{"compound": "barium manganese uranium sulfide Ba3MnUS6", "space_group": "R-3c", "method": "r²SCAN+rVV10", "minimum Mn–S interatomic distance [Å]": 2.59, "minimum U–S interatomic distance [Å]": 2.72, "minimum Ba–S interatomic distance [Å]": 3.14}
{"compound": "La-Ag compound La5Ag3", "space_group": "P63/mcm", "method": "DFT-r2SCAN", "L* (CIELAB colour)": 85, "colour parameter a*": 0.00, "yellowness (b*)": 8, "C*ab": 8}